Simulation summary

With a search for hops corrected in HSE06 (with a learned potential, which alone relaxed some or all structures), we obtain for double perovskite Ba2ScNbO6 (ion: O, by: vacancy, directions: 3) a HSE06 hybrid-functional 3D percolation barrier for oxygen vacancy hopping of 1.04 eV. Calculations on tetragonal SnVO4 in I4_1md (ion: O, by: vacancy, directions: 3) with HSE06 (on a learned potential's structures, which DFT didn't relax again where its forces were small, with any size correction from that potential's own relaxations, and in HSE06's lattice) (remark: here with no correction for the supercell's size) yield a HSE06 hybrid-functional 3D percolation barrier for oxygen vacancy hopping of 0.51 eV.